We ran DFT-r2SCAN on Rb2AgCl2F2 in I4/mmm and found that its Rb 4p orbital occupancy per atom is 6.0, its occupied Rb 4p band center relative to the Fermi level is -9.05 eV, its Ag 4d orbital occupancy per atom is 9.4, its occupied Ag 4d band center relative to the Fermi level is -2.94 eV, its Cl 3p orbital occupancy per atom is 5.6 and its occupied Cl 3p band center relative to the Fermi level is -1.91 eV.
When TaFeSi in P-62m is calculated with DFT-r2SCAN, the Ta 5d orbital occupancy per atom is 4.3, the occupied Ta 5d band center relative to the Fermi level is -3.18 eV, the Fe 3d orbital occupancy per atom is 6.8, the occupied Fe 3d band center relative to the Fermi level is -2.69 eV, the Si 3p orbital occupancy per atom is 3.1 and the occupied Si 3p band center relative to the Fermi level is -4.39 eV.
When Cu6OF11 in P1 is calculated with DFT-r2SCAN, the Cu 3d orbital occupancy per atom is 9.1, the occupied Cu 3d band center relative to the valence band maximum is -2.26 eV, the O 2p orbital occupancy per atom is 5.0, the occupied O 2p band center relative to the valence band maximum is -2.67 eV, the F 2p orbital occupancy per atom is 5.7 and the occupied F 2p band center relative to the valence band maximum is -4.45 eV.
We ran r²SCAN+rVV10 on BaSrAuBi in F-43m and found that its Bi 6p orbital occupancy per atom is 4.8 and its occupied Bi 6p band center relative to the valence band maximum is -1.36 eV.
We ran r²SCAN+rVV10 on ordered PtBr0.5Cl0.5 in R3m and found that its Pt 5d orbital occupancy per atom is 8.7, its occupied Pt 5d band center relative to the valence band maximum is -2.84 eV, its Br 4p orbital occupancy per atom is 5.2, its occupied Br 4p band center relative to the valence band maximum is -4.02 eV, its Cl 3p orbital occupancy per atom is 5.4 and its occupied Cl 3p band center relative to the valence band maximum is -4.40 eV.
We ran DFT-r2SCAN on BiVO4 in Pbcn and found that its Bi 6s orbital occupancy per atom is 1.8, its occupied Bi 6s band center relative to the valence band maximum is -7.87 eV, its Bi 6p orbital occupancy per atom is 1.1, its occupied Bi 6p band center relative to the valence band maximum is -3.95 eV, its V 3d orbital occupancy per atom is 2.9 and its occupied V 3d band center relative to the valence band maximum is -3.35 eV.
When Zr2As2TeSe in Imm2 is calculated with DFT-r2SCAN, the Zr 4d orbital occupancy per atom is 3.0, the As 4s orbital occupancy per atom is 1.6, the occupied As 4s band center relative to the Fermi level is -10.68 eV, the As 4p orbital occupancy per atom is 3.5, the occupied As 4p band center relative to the Fermi level is -2.77 eV and the Te 5s orbital occupancy per atom is 1.7.
We ran DFT-r2SCAN on LaMg2Pd2Sn2 in R-3m and found that its Sn 5s orbital occupancy per atom is 1.5, its occupied Sn 5s band center relative to the Fermi level is -7.56 eV, its Sn 5p orbital occupancy per atom is 3.3 and its occupied Sn 5p band center relative to the Fermi level is -2.41 eV.
We ran DFT-r2SCAN on La2Y3Pd2 in C2/m and found that its Pd 4d orbital occupancy per atom is 9.2 and its occupied Pd 4d band center relative to the Fermi level is -3.53 eV.
When ordered GeSe0.75S0.25 in P-1 is calculated with r²SCAN+rVV10, the Ge 4s orbital occupancy per atom is 1.8, the occupied Ge 4s band center relative to the valence band maximum is -6.89 eV, the Ge 4p orbital occupancy per atom is 2.0, the Se 4p orbital occupancy per atom is 4.3, the occupied Se 4p band center relative to the valence band maximum is -3.16 eV and the S 3p orbital occupancy per atom is 4.4.
We ran DFT-r2SCAN on Cs3CaHg2F9 in P-3m1 and found that its Cs 5p orbital occupancy per atom is 6.0, its occupied Cs 5p band center relative to the valence band maximum is -5.73 eV, its Hg 5d orbital occupancy per atom is 9.9, its occupied Hg 5d band center relative to the valence band maximum is -3.93 eV, its F 2p orbital occupancy per atom is 5.8 and its occupied F 2p band center relative to the valence band maximum is -2.13 eV.
When BaRhGa3 in Imma is calculated with DFT-r2SCAN, the Ga 4p orbital occupancy per atom is 2.2 and the occupied Ga 4p band center relative to the Fermi level is -3.05 eV.
When YCo2 in P6/mmm is calculated with DFT-r2SCAN, the Y 4d orbital occupancy per atom is 2.2, the occupied Y 4d band center relative to the Fermi level is -2.31 eV, the Co 3d orbital occupancy per atom is 7.8 and the occupied Co 3d band center relative to the Fermi level is -2.39 eV.
When calcium lanthanum sulfide (CaLa2S4) in I-42d is calculated with DFT-r2SCAN, the La 5d orbital occupancy per atom is 1.8, the La 4f orbital occupancy per atom is 0.2, the occupied La 4f band center relative to the valence band maximum is -1.28 eV, the S 3p orbital occupancy per atom is 4.9 and the occupied S 3p band center relative to the valence band maximum is -1.76 eV.
We ran r²SCAN+rVV10 on SiTe in Cmc21 and found that its Si 3p orbital occupancy per atom is 2.6, its Te 5s orbital occupancy per atom is 1.8, its occupied Te 5s band center relative to the valence band maximum is -11.22 eV, its Te 5p orbital occupancy per atom is 4.2 and its occupied Te 5p band center relative to the valence band maximum is -2.79 eV.
We ran DFT-r2SCAN on SmPt4In in F-43m and found that its Sm 5d orbital occupancy per atom is 2.2, its occupied Sm 5d band center relative to the Fermi level is -3.54 eV, its Pt 5d orbital occupancy per atom is 9.0, its occupied Pt 5d band center relative to the Fermi level is -3.50 eV, its In 5s orbital occupancy per atom is 1.3 and its occupied In 5s band center relative to the Fermi level is -5.57 eV.
When Li2Ni3GaO8 in C2/m is calculated with r²SCAN+U, the Ni 3d orbital occupancy per atom is 8.0, the occupied Ni 3d band center relative to the valence band maximum is -4.23 eV, the Ga 4s orbital occupancy per atom is 0.5, the occupied Ga 4s band center relative to the valence band maximum is -6.15 eV, the Ga 4p orbital occupancy per atom is 0.7 and the occupied Ga 4p band center relative to the valence band maximum is -4.83 eV.
When NaNiAsO4 in R-3 is calculated with r²SCAN+U, the O 2p orbital occupancy per atom is 5.1 and the occupied O 2p band center relative to the valence band maximum is -2.64 eV.
We ran DFT-r2SCAN on NiRhCu6 in P4/mmm and found that its Ni 3d orbital occupancy per atom is 9.0, its occupied Ni 3d band center relative to the Fermi level is -1.24 eV, its Rh 4d orbital occupancy per atom is 8.7, its occupied Rh 4d band center relative to the Fermi level is -2.16 eV, its Cu 3d orbital occupancy per atom is 9.8 and its occupied Cu 3d band center relative to the Fermi level is -2.74 eV.
When Hf2SnN in R3m is calculated with DFT-r2SCAN, the N 2p orbital occupancy per atom is 4.0 and the occupied N 2p band center relative to the Fermi level is -6.07 eV.
When Ra2CmOsO6 in Fm-3m is calculated with DFT-r2SCAN, the number of electrons in occupied 6d states per curium atom is 1.4, the center of gravity of occupied Cm 6d states relative to the valence band edge E_v is -4.26 eV, the number of electrons in occupied 5f states per curium atom is 7.2, the center of gravity of occupied Cm 5f states relative to the valence band edge E_v is -1.57 eV, the Os 5d orbital occupancy per atom is 5.3 and the occupied Os 5d band center relative to the valence band maximum is -4.30 eV.
We ran DFT-r2SCAN on ordered ZrAs0.25P0.75 in R-3m and found that its Zr 4d orbital occupancy per atom is 3.1, its occupied Zr 4d band center relative to the Fermi level is -3.45 eV, its As 4s orbital occupancy per atom is 1.5, its occupied As 4s band center relative to the Fermi level is -11.74 eV, its As 4p orbital occupancy per atom is 3.8 and its occupied As 4p band center relative to the Fermi level is -3.72 eV.
We ran r²SCAN+rVV10 on C6H6Cl2CuN4 in P-1 and found that its H 1s orbital occupancy per atom is 0.7, its occupied H 1s band center relative to the valence band maximum is -6.00 eV, its Cl 3p orbital occupancy per atom is 5.6 and its occupied Cl 3p band center relative to the valence band maximum is -1.67 eV.
We ran DFT-r2SCAN on V2W3Cr4 in P-3m1 and found that its V 3d orbital occupancy per atom is 3.8, its occupied V 3d band center relative to the Fermi level is -1.81 eV, its W 5d orbital occupancy per atom is 5.0, its occupied W 5d band center relative to the Fermi level is -2.74 eV, its Cr 3d orbital occupancy per atom is 5.2 and its occupied Cr 3d band center relative to the Fermi level is -1.91 eV.
When RbBeSnBr5 in C2/c is calculated with r²SCAN+rVV10, the Rb 4p orbital occupancy per atom is 6.0, the occupied Rb 4p band center relative to the valence band maximum is -10.33 eV, the Sn 5s orbital occupancy per atom is 1.9, the occupied Sn 5s band center relative to the valence band maximum is -5.23 eV, the Sn 5p orbital occupancy per atom is 1.4 and the Br 4p orbital occupancy per atom is 5.4.
When La2CoInSn in P4/mmm is calculated with DFT-r2SCAN, the La 5d orbital occupancy per atom is 2.2, the occupied La 5d band center relative to the Fermi level is -2.25 eV, the La 4f orbital occupancy per atom is 0.2, the occupied La 4f band center relative to the Fermi level is -1.39 eV, the Co 3d orbital occupancy per atom is 8.0 and the occupied Co 3d band center relative to the Fermi level is -1.98 eV.
We ran DFT-r2SCAN on elpasolite K2NaInF6 and found that its K 3p orbital occupancy per atom is 6.0, its occupied K 3p band center relative to the valence band maximum is -9.69 eV, its In 5s orbital occupancy per atom is 0.4, its occupied In 5s band center relative to the valence band maximum is -3.52 eV, its In 5p orbital occupancy per atom is 0.5 and its occupied In 5p band center relative to the valence band maximum is -1.93 eV.
We ran DFT-r2SCAN on Ca2Pt7Al12 in P-6 and found that its Pt 5d orbital occupancy per atom is 9.1, its occupied Pt 5d band center relative to the Fermi level is -4.25 eV, its Al 3p orbital occupancy per atom is 2.2 and its occupied Al 3p band center relative to the Fermi level is -4.00 eV.
When Sr5Ta4O15 in P-3m1 is calculated with DFT-r2SCAN, the Ta 5d orbital occupancy per atom is 2.4, the occupied Ta 5d band center relative to the valence band maximum is -3.61 eV, the O 2p orbital occupancy per atom is 5.0 and the occupied O 2p band center relative to the valence band maximum is -2.18 eV.
When Co2GeP in P21/c is calculated with DFT-r2SCAN, the Co 3d orbital occupancy per atom is 8.0, the occupied Co 3d band center relative to the Fermi level is -2.29 eV, the Ge 4s orbital occupancy per atom is 1.5, the occupied Ge 4s band center relative to the Fermi level is -9.19 eV, the Ge 4p orbital occupancy per atom is 2.8 and the occupied Ge 4p band center relative to the Fermi level is -4.26 eV.